Calculated properties

formula; space group; method; result
CsMnBiCl6; P312; AM05; magnetic moment 5.00 μB per formula unit
double perovskite Ca2TiSiO6; -; r2SCAN+rVV10; magnetic moment 0.00 μB per formula unit
Li3MgBiSe; R3m; r2SCAN+rVV10; total moment μ_tot 0.00 μB per formula unit
In3Hf6N4; R3m, #160; r²SCAN; magnetic moment 0.00 μB per formula unit